## BiSc3F6 in Cmcm
r²SCAN+rVV10 results
remark: the magnetic order is undecided
site magnetic moment (max.): 0.19 μ_B
magnetic polarization J: 0.00 T
unsigned degree of spin polarisation at EF: 0.00 %
energy gain of the FM state over the most stable alternative spin configuration: -0.3 meV per magnetic atom